formula; symmetry; functional; result
YFe4Al8; I4/mmm; r²SCAN; "Vzz(Y) 4.04 ×10²¹ V/m²; ηQ(Y) 0.00; Vzz(Fe) -2.23 ×10²¹ V/m²; ηQ(Fe) 0.18"
RhCoZr6; I4/mmm; r²SCAN; "Vzz(Co) -3.32 ×10²¹ V/m²; ηQ(Co) 0.00; Co quadrupolar coupling magnitude 33.7 MHz; highest Co NQR frequency 7.23 MHz; Vzz(Rh) 1.75 ×10²¹ V/m²; ηQ(Rh) 0.00"
Ba2CuTeO6; I4/mmm; r²SCAN; "Vzz(Ba) 0.55 ×10²¹ V/m²; ηQ(Ba) 0.01; Ba quadrupolar coupling magnitude 3.13 MHz; highest Ba NQR frequency 1.57 MHz; Vzz(Cu) -16.5 ×10²¹ V/m²; ηQ(Cu) 0.01"
ZrCs2I4Cl2; C2/m; r²SCAN+rVV10; "Vzz(Cl) 5.10 ×10²¹ V/m²; ηQ(Cl) 0.43; Cl quadrupolar coupling magnitude 10.1 MHz; highest Cl NQR frequency 5.19 MHz"
InZnTi6; P4/mmm; r²SCAN; "Vzz(Zn) -0.63 ×10²¹ V/m²; ηQ(Zn) 0.00; Zn quadrupolar coupling magnitude 1.87 MHz; highest Zn NQR frequency 0.561 MHz; Vzz(In) -0.42 ×10²¹ V/m²; ηQ(In) 0.00"
Au3HfSc2; Cmmm; r²SCAN; "Vzz(Sc) 0.41 ×10²¹ V/m²; ηQ(Sc) 0.87; Sc quadrupolar coupling magnitude 2.18 MHz; highest Sc NQR frequency 0.429 MHz; Vzz(Hf) -5.42 ×10²¹ V/m²"
CaPt6B4; P-3m1; r²SCAN; "Vzz(Ca) 2.60 ×10²¹ V/m²; ηQ(Ca) 0.00; Ca quadrupolar coupling magnitude 2.57 MHz; highest Ca NQR frequency 0.551 MHz"
PdCo5Te12; C2/m; r²SCAN+rVV10; "Vzz(Pd) 0.63 ×10²¹ V/m²; ηQ(Pd) 0.00; Pd quadrupolar coupling magnitude 10.0 MHz; highest Pd NQR frequency 3.01 MHz"
IrCuSiS4; Imma; r²SCAN; "Vzz(Cu) 0.34 ×10²¹ V/m²; Cu quadrupolar coupling magnitude 1.83 MHz; highest Cu NQR frequency 0.917 MHz; Vzz(Si) -2.41 ×10²¹ V/m²; ηQ(Si) 0.08"
ordered K1.5Li0.5SeO4; P-3m1; r²SCAN; "Vzz(Li) 0.00 ×10²¹ V/m²; Vzz(Se) -3.07 ×10²¹ V/m²; ηQ(Se) 0.00"
ordered YAgGe0.5Si0.5; P-6m2; r²SCAN; "Vzz(Si) -0.80 ×10²¹ V/m²; ηQ(Si) 0.00"
C3H9Cl3N2Si; P2_1/c; r²SCAN+rVV10; "Vzz(Si) -4.76 ×10²¹ V/m²; ηQ(Si) 0.59"
Ti4Cr3LaO12; Im-3; r²SCAN+U; "Vzz(La) 0.00 ×10²¹ V/m²; Vzz(Cr) 1.66 ×10²¹ V/m²; ηQ(Cr) 0.81; Cr quadrupolar coupling magnitude 6.04 MHz; highest Cr NQR frequency 3.33 MHz; Vzz(Ti) -2.71 ×10²¹ V/m²"
CuAgAs2Se4; Fmm2; r²SCAN+rVV10; "Vzz(Ag) 4.14 ×10²¹ V/m²; ηQ(Ag) 0.50; Vzz(Cu) -1.58 ×10²¹ V/m²; ηQ(Cu) 0.29; Cu quadrupolar coupling magnitude 8.41 MHz; highest Cu NQR frequency 4.26 MHz"
ZnRh6Cr; P4/mmm; r²SCAN; "Vzz(Cr) -0.42 ×10²¹ V/m²; ηQ(Cr) 0.00; Cr quadrupolar coupling magnitude 1.52 MHz; highest Cr NQR frequency 0.762 MHz; Vzz(Zn) 0.73 ×10²¹ V/m²; ηQ(Zn) 0.00"
Sr2PdAu; P21/m; r²SCAN; "Vzz(Pd) 4.77 ×10²¹ V/m²; ηQ(Pd) 0.57; Pd quadrupolar coupling magnitude 76.1 MHz; highest Pd NQR frequency 21.6 MHz"